{"formula": "RuCuIr2", "sg": "Fm-3m", "xc": "LDA", "remark": "another spin order may be lower", "total spin moment per formula unit [μB]": 0.57}
{"formula": "YNiBi", "sg": "Pnma", "xc": "r2SCAN", "total spin moment [μB per formula unit]": 0.00}
{"formula": "PtNi2", "sg": "I4/mmm", "xc": "PBE", "magnetic moment [μB/formula unit]": 1.65}
{"formula": "Ti4GeN3", "sg": "P63/mmc", "xc": "r2SCAN", "net moment [μB per formula unit]": 0.00}
{"formula": "Ba2NiO2F2", "sg": "I4/mmm", "xc": "SCAN+rVV10", "remark": "another spin order may be lower", "net moment [μB/formula unit]": 1.15}
{"formula": "PtPdCo2Ni2", "sg": "Imm2", "xc": "r2SCAN+rVV10", "remark": "another spin order may be lower", "magnetic moment per formula unit [μB]": 5.91}
{"formula": "FePtNi2", "sg": "I-4m2", "xc": "r2SCAN+rVV10", "magnetic moment per formula unit [μB]": 4.98}
{"formula": "Ba6Y2Ga4O15", "sg": "P2/c", "xc": "HSE06", "net magnetic moment per formula unit [μB]": 0.00}
{"formula": "Li3MnN2", "sg": "Ibam", "xc": "r2SCAN", "net magnetic moment [μB/formula unit]": 4.00}
{"formula": "Mg4Ti3O10", "sg": "P-1", "xc": "HSE06", "net moment [μB/formula unit]": 0.00}
{"formula": "BaCuVSe4", "sg": "Ama2", "xc": "r2SCAN+rVV10", "net magnetic moment per formula unit [μB]": 0.00}
{"formula": "MnPtNi6", "sg": "P4/mmm", "xc": "revTPSS", "remark": "another spin order may be lower", "net moment per formula unit [μB]": 7.27}
{"formula": "InSnI3", "sg": "Pnma", "xc": "r2SCAN", "total spin moment [μB per formula unit]": 0.00}
{"formula": "CsRb5BaBi4Zr4O18", "sg": "P2/m", "xc": "r2SCAN", "net moment [μB per formula unit]": 0.00}
{"formula": "Li3ScNi2", "sg": "P6/mmm", "xc": "r2SCAN", "total spin moment per formula unit [μB]": 0.00}
{"formula": "Sr2Rh2Sn", "sg": "Immm", "xc": "PBEsol", "magnetic moment [μB/formula unit]": 0.00}